First-principles data

LaHfCu2 in P4/mmm, tetragonal by HSE06 → cell volume (Z = 1) 82.01 Å³, volume per atom 20.50 Å³
Mg2Zn2Te3Se in R3m, rhombohedral by MACE-MPA-0 (machine-learned potential) → unit cell volume (hexagonal axes, 24 atoms) 735.6 Å³